C$_{12}$H$_{12}$CdCl$_2$N$_2$O$_2$ [P-1], holes in the valence band; r2SCAN+SOC; thermopower at 300 K for a doping level of 1e+18 cm⁻³: 681 μV/K; thermopower at 300 K for a doping level of 1e+19 cm⁻³: 483 μV/K; thermopower at 300 K for a doping level of 1e+20 cm⁻³: 286 μV/K; thermopower at 300 K for a doping level of 1e+21 cm⁻³: 102 μV/K
CuAuTeSe$_3$ [P2$_1$/m], holes in the valence band; HSE06+SOC; thermopower at 300 K for a doping level of 1e+18 cm⁻³: 424 μV/K; thermopower at 300 K for a doping level of 1e+19 cm⁻³: 232 μV/K; thermopower at 300 K for a doping level of 1e+20 cm⁻³: 84 μV/K
Al$_2$(PO$_4$)(OH)$_3$ [C2/m], holes in the valence band; HSE06+SOC; thermopower at 300 K for a doping level of 1e+18 cm⁻³: 714 μV/K; thermopower at 300 K for a doping level of 1e+19 cm⁻³: 516 μV/K; thermopower at 300 K for a doping level of 1e+20 cm⁻³: 318 μV/K; thermopower at 300 K for a doping level of 1e+21 cm⁻³: 132 μV/K
Hf3ZrO8 [I-42m], electrons; HSE06+SOC; thermopower at 300 K for a doping level of 1e+18 cm⁻³: -540 μV/K; thermopower at 300 K for a doping level of 1e+19 cm⁻³: -347 μV/K; thermopower at 300 K for a doping level of 1e+20 cm⁻³: -192 μV/K; thermopower at 300 K for a doping level of 1e+21 cm⁻³: -92 μV/K
ordered Ba$_{0.5}$Sr$_{0.5}$Hf$_{0.5}$Zr$_{0.5}$O$_3$ [P2$_1$], CB electrons; HSE06+SOC; thermopower at 300 K for a doping level of 1e+18 cm⁻³: -471 μV/K; thermopower at 300 K for a doping level of 1e+19 cm⁻³: -281 μV/K; thermopower at 300 K for a doping level of 1e+20 cm⁻³: -133 μV/K; thermopower at 300 K for a doping level of 1e+21 cm⁻³: -50 μV/K
ZnAl$_4$O$_7$ [C2/c], holes in the valence band; HSE06+SOC (remark: The holes are so heavy that they may hop rather than move in bands, which the calculation assumes); thermopower at 300 K for a doping level of 1e+18 cm⁻³: 713 μV/K
YBi2O4Cl [P4/mmm], electrons; HSE06+SOC; thermopower at 300 K for a doping level of 1e+18 cm⁻³: -347 μV/K; thermopower at 300 K for a doping level of 1e+19 cm⁻³: -164 μV/K; thermopower at 300 K for a doping level of 1e+20 cm⁻³: -47 μV/K
ZnGeAsP [Cc], CB electrons; r2SCAN+SOC; thermopower at 300 K for a doping level of 1e+18 cm⁻³: -424 μV/K; thermopower at 300 K for a doping level of 1e+19 cm⁻³: -243 μV/K; thermopower at 300 K for a doping level of 1e+20 cm⁻³: -113 μV/K; thermopower at 300 K for a doping level of 1e+21 cm⁻³: -48 μV/K
Mg(HSeO3)2 [P21/c], electrons; HSE06+SOC; thermopower at 300 K for a doping level of 1e+18 cm⁻³: -578 μV/K; thermopower at 300 K for a doping level of 1e+19 cm⁻³: -381 μV/K; thermopower at 300 K for a doping level of 1e+20 cm⁻³: -194 μV/K; thermopower at 300 K for a doping level of 1e+21 cm⁻³: -63 μV/K
Y2SiO5 [Pnma], electrons; r2SCAN+SOC; thermopower at 300 K for a doping level of 1e+18 cm⁻³: -461 μV/K; thermopower at 300 K for a doping level of 1e+19 cm⁻³: -275 μV/K; thermopower at 300 K for a doping level of 1e+20 cm⁻³: -158 μV/K; thermopower at 300 K for a doping level of 1e+21 cm⁻³: -111 μV/K
CaBi$_2$O$_4$ [Imma], CB electrons; r2SCAN+SOC; thermopower at 300 K for a doping level of 1e+18 cm⁻³: -547 μV/K; thermopower at 300 K for a doping level of 1e+19 cm⁻³: -352 μV/K; thermopower at 300 K for a doping level of 1e+20 cm⁻³: -177 μV/K; thermopower at 300 K for a doping level of 1e+21 cm⁻³: -56 μV/K
alpha-lanthanum disulfide, holes in the valence band; HSE06+SOC; thermopower at 300 K for a doping level of 1e+18 cm⁻³: 584 μV/K; thermopower at 300 K for a doping level of 1e+19 cm⁻³: 387 μV/K; thermopower at 300 K for a doping level of 1e+20 cm⁻³: 196 μV/K; thermopower at 300 K for a doping level of 1e+21 cm⁻³: 39 μV/K
high-temperature barium germanate, CB electrons; HSE06+SOC; thermopower at 300 K for a doping level of 1e+18 cm⁻³: -382 μV/K; thermopower at 300 K for a doping level of 1e+19 cm⁻³: -193 μV/K; thermopower at 300 K for a doping level of 1e+20 cm⁻³: -58 μV/K
Mg$_2$TiIr$_5$B$_2$ [P4/mbm], CB electrons; r2SCAN+SOC (remark: The undoped crystal's own electrons and holes change the coefficient by 10 μV/K or more up to 10²¹ per cm³ at 300 K, up to 10²¹ at 600 K and up to 10²¹ at 900 K, and the second set's often at heavier doping and lower temperature too. Those values, of which some even have their sign reversed, hang on the overlap, and on giving electrons and holes the same relaxation time. r2SCAN can close a real gap); thermopower at 300 K for a doping level of 1e+18 cm⁻³: 6 μV/K; thermopower at 300 K for a doping level of 1e+19 cm⁻³: 6 μV/K; thermopower at 300 K for a doping level of 1e+20 cm⁻³: 6 μV/K; thermopower at 300 K for a doping level of 1e+21 cm⁻³: 5 μV/K
Y$_2$MoSiO$_8$ [I-4], holes in the valence band; r2SCAN+SOC (remark: The holes are so heavy that they may hop rather than move in bands, which the calculation assumes); thermopower at 300 K for a doping level of 1e+18 cm⁻³: 821 μV/K; thermopower at 300 K for a doping level of 1e+19 cm⁻³: 623 μV/K; thermopower at 300 K for a doping level of 1e+20 cm⁻³: 425 μV/K; thermopower at 300 K for a doping level of 1e+21 cm⁻³: 227 μV/K
YAlTeO6 [P-31c], electrons; r2SCAN+SOC; thermopower at 300 K for a doping level of 1e+18 cm⁻³: -425 μV/K; thermopower at 300 K for a doping level of 1e+19 cm⁻³: -232 μV/K; thermopower at 300 K for a doping level of 1e+20 cm⁻³: -84 μV/K; thermopower at 300 K for a doping level of 1e+21 cm⁻³: -63 μV/K